First-principles data

compound & symmetry & functional & shear modulus of elasticity [GPa] & Young's modulus (Y) [GPa] \\
\hline
Sr$_5$CaO$_6$ & C2/m & DFT (r2SCAN) & 62 & 153 \\